{"formula": "La2FeIr4Si3", "sg": "P-4m2", "xc": "PBEsol", "remark": "not the ground state", "transverse acoustic velocity v_T in polycrystalline form [km/s]": 2.498, "Debye temperature Θ_D from the average sound velocity [K]": 322.9}
{"formula": "InCrSe2", "sg": "R3m", "xc": "r²SCAN+SOC", "MAE density [MJ/m³]": 0.17, "magnetic anisotropy energy (MAE) [meV per magnetic atom]": 0.097, "μ₀H_K [T]": 1.1, "dimensionless magnetic hardness (κ)": 1.19, "upper limit of the energy product [kJ/m³]": 30, "spin contribution to the magnetization [T]": 0.39}
{"formula": "Sr2FeSnO6", "sg": "Fm-3m", "xc": "r²SCAN+U", "ρ [g/cc]": 5.95}
{"formula": "BaFeSn", "sg": "P4/nmm", "xc": "r2SCAN", "net spin moment [μB per atom]": 0.00}
{"formula": "AgCu2TeO6", "sg": "C2/c", "case": "point defect v(Cu)^0, copper-rich environment", "xc": "r2SCAN", "unrelaxed defect formation energy [eV]": 4.05, "total magnetic moment change ΔM [Bohr magnetons]": 1}
{"formula": "NiAg7", "sg": "Fm-3m", "xc": "r2SCAN", "λ": 0.095, "electron MFP at room temperature [nm]": 45.75}
{"formula": "K3MnZr2Te6", "sg": "C2/m", "xc": "r²SCAN+rVV10", "net spin moment [μB per atom]": 0.00}
{"formula": "zinc blende silicon carbide", "case": "point defect v(Si), under the most favorable growth conditions for the defect", "xc": "r²SCAN with HSE06 band edges", "remark": "further charges may be stable", "formation energy in the +2 charge state with the Fermi level at the valence band maximum [eV]": 3.04}
{"formula": "TiW", "sg": "Cmmm", "xc": "r2SCAN", "DOS(E_F) (with SOC) [per eV per atom]": 1.08, "cohesion energy calculated with SO coupling [eV/atom]": 6.12}
{"formula": "GdYO3", "sg": "Pnma", "xc": "HSE06", "calculated lowest direct bandgap [eV]": 5.71}
{"formula": "Cs4Ge2Cl4IBr3", "sg": "Amm2", "xc": "r2SCAN", "E_f [eV/atom]": -1.61}
{"formula": "YVB4", "sg": "Pbam", "case": "neutral Y vacancy, Y-rich", "xc": "r2SCAN", "energy of formation [eV]": 6.00}
{"formula": "BaCuTeO6", "sg": "P312", "xc": "r2SCAN", "Pugh's ratio B/G": 2.33, "longitudinal sound velocity [km/s]": 5.25, "shear sound velocity [km/s]": 2.75, "mean sound velocity v_m [km/s]": 3.07, "T_Debye [K]": 373, "minimum lattice thermal conductivity κ_min [W/mK]": 1.0}
{"formula": "zinc-blende GeSi", "sg": "F-43m", "case": "Pd on Ge's site", "xc": "r²SCAN with HSE06 band edges", "remark": "further charges may be stable", "number of unpaired electrons in the 0 charge state": 0.00, "number of unpaired electrons in the -1 charge state": 1, "number of unpaired electrons in the -2 charge state": 0.00}
{"formula": "two-layer TiOCl", "xc": "r²SCAN+rVV10", "reversible work of separation per unit interface area [J/m²]": 0.224, "shear stiffness [GPa/nm]": 18.8, "van der Waals gap (nucleus to nucleus) [Å]": 2.64}
{"formula": "BaSbF5", "sg": "Pbcm", "xc": "r2SCAN", "incompressibility [GPa]": 30}